First-principles data

formula  symmetry  case  theory  remark  result
AgCrTiS4  No. 24  Te_S defect (next to 1 Ag, 2 Cr and 1 Ti), 1/16 substitution  DFT-LDA  -  net spin magnetisation per cell 12 Bohr magnetons; largest on-site spin moment 3.058 Bohr magnetons
Mg2Cd2Se3Te  R3m  neutral Cd vacancy (next to 4 Se), 32-atom cell  r²SCAN+D3(BJ)-ATM  doubtful  net spin magnetisation per cell 0.314 Bohr magnetons; largest on-site spin moment 0.199 Bohr magnetons
B4 magnesium selenide  -  Ir_Mg defect, 1/36 substitution  DFT (PBEsol)  -  net spin magnetisation per cell 3 Bohr magnetons; largest on-site spin moment 1.493 Bohr magnetons
RbBS3  No. 14  Ba_Rb defect, 1/8 substitution  DFT (PBEsol)  -  net spin magnetisation per cell 1 Bohr magnetons; largest on-site spin moment 0.240 Bohr magnetons
Sr2ScGaO5  No. 8  Zn_Ga defect, 1/4 substitution  mBEEF  doubtful: the moment doesn't fit the electron count, so bands are partly filled on this k-mesh  net spin magnetisation per cell 0.778 Bohr magnetons; largest on-site spin moment 0.141 Bohr magnetons
Ca2OsInO6  P21/c  neutral O vacancy (next to 1 Ca, 1 In and 1 Os), 40-atom cell  DFT-LDA  not the ground state  net spin magnetisation per cell 11.95 Bohr magnetons; largest on-site spin moment 1.881 Bohr magnetons
IrMnO4  No. 109  O_i (q = 0) defect, periodic cell with 24 atoms  DFT (r2SCAN)  -  net spin magnetisation per cell 0.010 Bohr magnetons; largest on-site spin moment 2.538 Bohr magnetons
MgBe2N2  No. 164  V_Mg (q = 0) defect, periodic cell with 45 atoms  PBEsol+D3(BJ)  doubtful  net spin magnetisation per cell 0.000 Bohr magnetons
RbKAuP  No. 38  Ge_P defect (6-fold site), 1/8 substitution  DFT (PBEsol)  -  net spin magnetisation per cell 1 Bohr magnetons; largest on-site spin moment 0.198 Bohr magnetons
NaLiTa2S4  No. 164  V_Li (q = 0) defect, periodic cell with 72 atoms  DFT-LDA  doubtful  net spin magnetisation per cell 0.058 Bohr magnetons; largest on-site spin moment 0.003 Bohr magnetons
K2CrOF5  No. 15  He_i (q = 0) defect, periodic cell with 36 atoms  r²SCAN+rVV10  -  net spin magnetisation per cell 4 Bohr magnetons; largest on-site spin moment 0.940 Bohr magnetons
strontium pyrovanadate (Sr2V2O7)  No. 12  Ti_V defect, 1/6 substitution  DFT (PBEsol)  -  net spin magnetisation per cell 1 Bohr magnetons; largest on-site spin moment 0.303 Bohr magnetons
beta-molybdenum disilicide  No. 180  Fe_Mo defect, 1/9 substitution  DFT-LDA  -  net spin magnetisation per cell 1.938 Bohr magnetons; largest on-site spin moment 1.427 Bohr magnetons
CoNi2Cu2Al5  No. 99  Zn_Cu defect (next to 8 Al, 5 Cu and 1 Ni), 1/8 substitution  DFT (r2SCAN)  doubtful  net spin magnetisation per cell 3.156 Bohr magnetons
CaPdSeO6  No. 149  H_i (q = 0) defect, periodic cell with 27 atoms  MN15-L  -  net spin magnetisation per cell 1 Bohr magnetons; largest on-site spin moment 0.625 Bohr magnetons
InGa3N2As2  No. 160  O_N defect (next to 4 Ga), dopant: O, 25%  r²SCAN+D3(BJ)-ATM  doubtful  net spin magnetisation per cell 0.240 Bohr magnetons; largest on-site spin moment 0.061 Bohr magnetons